Calculated properties

r2SCAN with HSE06 band edges gives a nitrogen dopant on an oxygen site in high-temperature clinoenstatite (MgO3Si) (C2/c) (site 8f at 0.15 0.47 0.88) a (0/+) thermodynamic transition level above the valence band edge of 0.95 eV, a (0/+) thermodynamic transition level below the conduction band edge of 5.63 eV, a (-/0) thermodynamic transition level above the valence band edge of 2.78 eV and a (-/0) thermodynamic transition level below the conduction band edge of 3.80 eV.
HSE predicts that an aluminum dopant on a zirconium site in CuInSe3Zr (Cmcm) has a (-/0) thermodynamic transition level above the valence band edge of 0.00 eV and a (-/0) thermodynamic transition level below the conduction band edge of 0.79 eV.
DD-RSH-CAM gives a tungsten dopant on a gallium site in GaN (remark: further charges may be stable) a (2+/3+) thermodynamic transition level above the valence band edge of 1.75 eV, a (2+/3+) thermodynamic transition level below the conduction band edge of 1.88 eV, a (+/2+) thermodynamic transition level above the valence band edge of 2.17 eV and a (+/2+) thermodynamic transition level below the conduction band edge of 1.46 eV.
HSE gives niobium on the lanthanum site in LaNbO4 (I4_1/a) a (+/2+) thermodynamic transition level above the valence band edge of 2.94 eV, a (+/2+) thermodynamic transition level below the conduction band edge of 2.83 eV, a (0/+) thermodynamic transition level above the valence band edge of 4.12 eV and a (0/+) thermodynamic transition level below the conduction band edge of 1.66 eV.
DD-RSH-CAM gives a fluorine dopant on an oxygen site in beta-BeO a (-/+) thermodynamic transition level above the valence band edge of 8.90 eV and a (-/+) thermodynamic transition level below the conduction band edge of 2.44 eV.
HSE predicts that a rhodium interstitial in spinel O4Rh2Zn has a (+/2+) thermodynamic transition level above the valence band edge of 1.25 eV, a (+/2+) thermodynamic transition level below the conduction band edge of 1.66 eV, a (0/+) thermodynamic transition level above the valence band edge of 1.33 eV and a (0/+) thermodynamic transition level below the conduction band edge of 1.57 eV.
DD-RSH-CAM predicts that a nitrogen dopant on a sulfur site in Ba3S2Se5Th (Imm2) has a (0/+) thermodynamic transition level above the valence band edge of 0.54 eV, a (0/+) thermodynamic transition level below the conduction band edge of 2.41 eV, a (-/0) thermodynamic transition level above the valence band edge of 1.70 eV and a (-/0) thermodynamic transition level below the conduction band edge of 1.25 eV.
HSE predicts that a lithium dopant on a calcium site in orthorhombic Ca2Si (site 4c at 0.15 0.25 0.58) has a (-/0) thermodynamic transition level above the valence band edge of 0.01 eV and a (-/0) thermodynamic transition level below the conduction band edge of 0.70 eV.
r2SCAN+rVV10 with HSE06 band edges gives a fluorine dopant on a selenium site in ordered MgTe0.25Se0.75 (R3m) (site 3a at 0 0 0.81) a (0/+) thermodynamic transition level above the valence band edge of 1.84 eV, a (0/+) thermodynamic transition level below the conduction band edge of 0.61 eV, a (-/0) thermodynamic transition level above the valence band edge of 2.11 eV and a (-/0) thermodynamic transition level below the conduction band edge of 0.34 eV.
HSE predicts that a chlorine dopant on a sulfur site in Ca3S2Se (P-3m1) has a (0/+) thermodynamic transition level above the valence band edge of 3.06 eV and a (0/+) thermodynamic transition level below the conduction band edge of 0.05 eV.
HSE predicts that a carbon dopant on an oxygen site in BaO6Sb2 (P-31m) (remark: further charges may be stable) has a (2-/-) thermodynamic transition level above the valence band edge of 4.20 eV and a (2-/-) thermodynamic transition level below the conduction band edge of 0.63 eV.
HSE gives a lutetium interstitial in Lu2O6W (P2_12_12_1) (remark: further charges may be stable) a (2+/3+) thermodynamic transition level above the valence band edge of 3.56 eV, a (2+/3+) thermodynamic transition level below the conduction band edge of 1.41 eV, a (+/2+) thermodynamic transition level above the valence band edge of 3.92 eV and a (+/2+) thermodynamic transition level below the conduction band edge of 1.05 eV.
r2SCAN+rVV10 with HSE06 band edges predicts that a selenium interstitial in α-SeSn (Pnma) (remark: further charges may be stable) has a (2-/0) thermodynamic transition level above the valence band edge of 0.94 eV and a (2-/0) thermodynamic transition level below the conduction band edge of 0.10 eV.
r2SCAN+rVV10 with HSE06 band edges predicts that an antimony dopant on a tellurium site in O7STe2 (Pmn2_1) (remark: further charges may be stable; The perfect crystal gains by a distortion that a defect or a carrier set off in another calculation, so it is probably unstable at 0 K, and these numbers are for the undistorted form) has a (-/+) thermodynamic transition level above the valence band edge of 1.56 eV and a (-/+) thermodynamic transition level below the conduction band edge of 2.89 eV.
HSE gives Al on Hf's site next to Ba on Hf's site in monoclinic HfO2 (P21/c) (remark: the host may rearrange around Al_Hf–Ba_Hf(-1)) a (3-/-) thermodynamic transition level above the valence band edge of 2.30 eV and a (3-/-) thermodynamic transition level below the conduction band edge of 3.39 eV.
HSE predicts that a potassium dopant on a carbon site in 4H-CSi (site 2b at 1/3 2/3 0.44) (remark: further charges may be stable) has a (2-/-) thermodynamic transition level above the valence band edge of 2.81 eV and a (2-/-) thermodynamic transition level below the conduction band edge of 0.33 eV.
r2SCAN with HSE06 band edges predicts that a sulfur dopant on a nitrogen site in Mg4N4Zr (P-1) (site 2i at 0.35 0.34 0.49) has a (0/+) thermodynamic transition level above the valence band edge of 2.38 eV and a (0/+) thermodynamic transition level below the conduction band edge of 0.03 eV.
HSE predicts that a chlorine vacancy in BaCl6Pt (C2/c) (site 8f at 0.02 0.19 0.95) has a (0/+) thermodynamic transition level above the valence band edge of 0.98 eV, a (0/+) thermodynamic transition level below the conduction band edge of 2.12 eV, a (-/0) thermodynamic transition level above the valence band edge of 2.60 eV and a (-/0) thermodynamic transition level below the conduction band edge of 0.50 eV.
r2SCAN+rVV10 with HSE06 band edges gives a hydrogen interstitial in CdKSb (P4/nmm) a (0/+) thermodynamic transition level above the valence band edge of 0.36 eV and a (0/+) thermodynamic transition level below the conduction band edge of 0.01 eV.
r2SCAN with HSE06 band edges predicts that an oxygen interstitial in AlGaO3 (Pna2_1) (remark: further charges may be stable) has a (2-/0) thermodynamic transition level above the valence band edge of 3.42 eV and a (2-/0) thermodynamic transition level below the conduction band edge of 1.86 eV.
r2SCAN with HSE06 band edges gives an aluminum dopant on a zirconium site in cubic OSZr (remark: further charges may be stable) a (-/0) thermodynamic transition level above the valence band edge of 0.74 eV and a (-/0) thermodynamic transition level below the conduction band edge of 2.80 eV.
HSE predicts that an aluminum dopant on a magnesium site in tilasite (AsCaFMgO4) has a (-/+) thermodynamic transition level above the valence band edge of 5.17 eV and a (-/+) thermodynamic transition level below the conduction band edge of 1.15 eV.
PBE0 predicts that a gallium dopant on an aluminum site complexed with a zinc dopant on an aluminum site in AlN has a (0/+) thermodynamic transition level above the valence band edge of 0.51 eV and a (-/0) thermodynamic transition level above the valence band edge of 1.28 eV.
r2SCAN with HSE06 band edges gives a hydrogen interstitial in IKO4 (I4_1/a) a (0/+) thermodynamic transition level above the valence band edge of 2.79 eV, a (0/+) thermodynamic transition level below the conduction band edge of 1.65 eV, a (-/0) thermodynamic transition level above the valence band edge of 2.85 eV and a (-/0) thermodynamic transition level below the conduction band edge of 1.59 eV.
HSE predicts that Fe on Sn's site in 2H-SnS2 (P-3m1) (remark: further charges may be stable) has a (0/4+) thermodynamic transition level above the valence band edge of 0.75 eV, a (0/4+) thermodynamic transition level below the conduction band edge of 1.57 eV, a (-/0) thermodynamic transition level above the valence band edge of 1.44 eV and a (-/0) thermodynamic transition level below the conduction band edge of 0.88 eV.
r²SCAN gives Sb on Si's site next to interstitial F in diamond cubic Si (Fd-3m) a (0/2+) thermodynamic transition level above the valence band edge of -0.05 eV.
HSE predicts that a sulfur dopant on an oxygen site in Rh2O3(II)-type Ga2O3 (site 8d at 0.15 0.39 0.4) (remark: further charges may be stable) has a (2+/4+) thermodynamic transition level above the valence band edge of 1.62 eV, a (2+/4+) thermodynamic transition level below the conduction band edge of 2.68 eV, a (0/2+) thermodynamic transition level above the valence band edge of 1.87 eV and a (0/2+) thermodynamic transition level below the conduction band edge of 2.42 eV.
HSE gives a magnesium dopant on an aluminum site in huntite-type Al3B4HoO12 (remark: further charges may be stable; 4f levels left out) a (-/0) thermodynamic transition level above the valence band edge of 0.84 eV and a (-/0) thermodynamic transition level below the conduction band edge of 6.69 eV.
HSE gives an aluminum dopant on a silicon site complexed with a carbon dopant on a nitrogen site in sinoite (N2OSi2) (remark: the host may rearrange around Al_Si–C_N(+2)) a (0/2+) thermodynamic transition level above the valence band edge of 0.96 eV and a (0/2+) thermodynamic transition level below the conduction band edge of 5.65 eV.
r2SCAN+rVV10 with HSE06 band edges predicts that interstitial H in AuAlSe2 (Ibam) (remark: further charges may be stable) has a (-/+) thermodynamic transition level above the valence band edge of 0.91 eV and a (-/+) thermodynamic transition level below the conduction band edge of 1.12 eV.
DD-RSH-CAM predicts that Na vacancy in Na2MgSi5O12 (P2/c) (site 2e at 0 0.05 0.25) (remark: further charges may be stable) has a (-/0) thermodynamic transition level above the valence band edge of 2.61 eV and a (-/0) thermodynamic transition level below the conduction band edge of 6.83 eV.
r2SCAN with HSE06 band edges predicts that a zirconium dopant on a lutetium site in scheelite-type LuO4V (I4_1/a) (remark: further charges may be stable) has a (0/+) thermodynamic transition level above the valence band edge of 3.34 eV and a (0/+) thermodynamic transition level below the conduction band edge of 0.84 eV.